At the HSE06 hybrid DFT level, HgCd₃Ta₄O₁₄ (Pmna) shows a crystal density of 8.74 g/cc and a decomposition energy (negative if stable) of -3 meV atom⁻¹.
According to r2SCAN meta-GGA, Sc₅Tl₆ (Immm) has a cell volume per atom of 24.4 Å³ per atom.
At the r2SCAN meta-GGA level, Hf₃Cu₂In₃ (P6̄2m) shows a minimum Hf–Cu interatomic distance of 2.75 Å and a minimum Cu–In interatomic distance of 2.86 Å.
According to r2SCAN+rVV10, F-43m CdS(110) on Fd-3m Ge(110) has a work of separation of 1.61 J/m², a minimum atom–atom separation across the interface of 2.35 Å and an interfacial dipole shift of 0.02 eV.
According to r2SCAN+U, CsTi₃Si₂O(PO₄)₆ (C2/c) has an elastic constant C11 of 107 GPa, an elastic constant C12 of 4.2 GPa, an elastic constant C13 of 37.4 GPa, an elastic constant C22 of 105 GPa, an elastic constant C23 of 35.3 GPa and an elastic constant C33 of 130 GPa.
At the GW (G₀W₀@HSE06) level, In₂GaAl₂P₅ (I4̄m2) shows a theoretical band gap of 2.26 eV.
At the DFT (PBEsol) level, ordered InP₀.₂₅As₀.₇₅(110) surface (Pmn2₁) (8.3 Å slab) shows a surface energy of 0.73 J/m².
According to r2SCAN+rVV10, Cs₂GeTeS₂ (C2/m) has an energy offset between the first and second valence bands of 0.22 eV.
At the r2SCAN meta-GGA level, a neutral vacancy on the Si sublattice (next to 3 Rh, 1 Si and 5 Y) in Y₂RhSi₂ (C2/m) (30-atom simulation cell, with respect to the elemental phases) shows a ΔEf of 2.44 eV.
At the r2SCAN meta-GGA level, NbMnB₂ (Pnma) shows an elastic constant C11 of 503 GPa, an elastic constant C12 of 137 GPa, an elastic constant C13 of 113 GPa, an elastic constant C22 of 501 GPa, an elastic constant C23 of 141 GPa and an elastic constant C33 of 505 GPa.
According to r2SCAN+rVV10, Ni₂VTeSe₂ (P2₁/m) has a minimum Ni–Se interatomic distance of 2.33 Å, a minimum V–Se interatomic distance of 2.40 Å and a minimum Ni–Te interatomic distance of 2.47 Å.
According to r2SCAN+rVV10, LiBr (100) [Fm3̄m] deposited on LaN (100) [Fm3̄m] has a work of separation of 0.716 J/m², a closest atomic contact across the interface of 2.47 Å and an interface dipole potential step ΔV of 2.02 eV.
At the r2SCAN meta-GGA level, LiYbSb (Pnma) shows an occupied Sb 5p band center relative to the Fermi level of -3.00 eV.
According to r2SCAN+U, cobalt metavanadate (C2/c) has a valence-band effective DOS at room temperature of 6.1e+20 cm⁻³, an E(VB) − E(VB−1) in the spin channel of the valence-band maximum of 0.00 eV and an energy offset to the valence-band maximum of the other spin channel of 0.34 eV.
According to r2SCAN+rVV10, C₉H₈ClCoN₃O₃ (Cc) has an E_hull of 202 meV atom⁻¹, a crystal binding energy relative to isolated atoms of 5.04 eV atom⁻¹ and a crystal density of 1.84 g/cc.
According to r2SCAN+rVV10 with HSE06 band edges, Se replacing Sb in Ca₅Ga₂Sb₆ (Pbam) (lattice site 4h, frac. coords 0.16 0.09 0.5, in the growth limit where the defect forms most readily) (remark: further charges may be stable) has a defect formation energy at the valence band maximum (q = +1) of 0.94 eV and a defect formation energy at the valence band maximum (q = -1) of 1.64 eV.